Ba<sub>3</sub>Ir<sub>4</sub> (R-3m) by r²SCAN => net moment 3.28 μB/formula unit
SrHgS<sub>2</sub> (I4<sub>1</sub>/amd) by r²SCAN => net moment 0.00 μB/formula unit
Li<sub>2</sub>ZrAs<sub>2</sub> (P-3m1) by HSE06 => net moment 0.00 μB/formula unit
Mn<sub>3</sub>Fe<sub>3</sub>Sn<sub>2</sub> (Pm) by OFR2 (remark: another spin order may be lower) => net moment 11.58 μB/formula unit
Y<sub>2</sub>MgCoO<sub>6</sub> (P2<sub>1</sub>/c) by r2SCAN+U => net moment 0.00 μB/formula unit
AgCa2LaSe4 (I4/mmm) by r²SCAN => net moment 0.00 μB/formula unit
MgScCo<sub>2</sub>Ni<sub>2</sub> (Imm2) by r2SCAN+rVV10 (remark: another spin order may be lower) => net moment 3.48 μB/formula unit
BaMg<sub>5</sub>Bi<sub>4</sub> (P-3m1) by r2SCAN+rVV10 => net moment 0.00 μB/formula unit
Np<sub>3</sub>O<sub>8</sub> (Pm) by r²SCAN => net moment 0.00 μB/formula unit
W<sub>7</sub>N (C2/m) by r²SCAN => net moment 0.00 μB/formula unit
Ni<sub>5</sub>AuPd<sub>2</sub> (Cmmm) by PBEsol (remark: another spin order may be lower) => net moment 3.78 μB/formula unit
CdMnS<sub>2</sub> (R3m) by PBEsol (remark: not the ground state) => net moment 5.0 μB/formula unit
Ni3Nb2S8 (P-3m1) by r2SCAN+D3(BJ) (remark: not the ground state) => net moment 6.00 μB/formula unit
CaMg<sub>4</sub>ZnP<sub>4</sub> (P3m1) by r2SCAN+rVV10 => net moment 0.00 μB/formula unit
Cu4Be3Al (Im-3m) by r²SCAN => net moment 0.00 μB/formula unit
PbTi<sub>2</sub>O<sub>5</sub> (Pmmn) by r2SCAN+U => net moment 0.00 μB/formula unit
Bi<sub>2</sub>CdO<sub>6</sub> (P321) by r²SCAN => net moment 0.00 μB/formula unit
Y<sub>2</sub>ThPd (Pnma) by r²SCAN => net moment 0.00 μB/formula unit
Mg<sub>2</sub>In<sub>2</sub>O<sub>5</sub> (Cmcm) by r²SCAN => net moment 0.00 μB/formula unit
Li<sub>2</sub>BaSrSb<sub>2</sub> (Pmn2<sub>1</sub>) by r2SCAN+rVV10 => net moment 0.00 μB/formula unit
BaTiAs<sub>2</sub> (Cmce) by r²SCAN => net moment 0.00 μB/formula unit
Ba<sub>4</sub>NI<sub>2</sub>Cl<sub>3</sub> (C2) by r2SCAN+rVV10 => net moment 0.00 μB/formula unit
VWSe2Te2 (P3m1) by PBE (remark: another spin order may be lower) => net moment 0.87 μB/formula unit
TaAu<sub>2</sub> (Immm) by r²SCAN => net moment 0.00 μB/formula unit
La<sub>2</sub>TiCoS<sub>6</sub> (Fm-3m) by HSE06 (remark: doubtful; another spin order may be lower) => net moment 1.01 μB/formula unit
Ta<sub>2</sub>VN<sub>3</sub> (P3) by r²SCAN (remark: the magnetic order is undecided) => net moment 0.00 μB/formula unit
MgCu<sub>6</sub>O<sub>7</sub> (C2/m) by r²SCAN (remark: another spin order may be lower) => net moment 3.73 μB/formula unit
Mg<sub>3</sub>Ru<sub>2</sub>O<sub>9</sub> (P-1) by r²SCAN => net moment 0.00 μB/formula unit
Li6MoN4 (P42/nmc) by HSE06 => net moment 0.00 μB/formula unit
YMgSi (Pnma) by PBE => net moment 0.00 μB/formula unit
LiInSeS (R3m) by r2SCAN+rVV10 => net moment 0.00 μB/formula unit
Sr<sub>2</sub>MnFeAs<sub>2</sub>F<sub>2</sub> (P4<sub>2</sub>/nmc) by r²SCAN (remark: the magnetic order is undecided) => net moment 1.00 μB/formula unit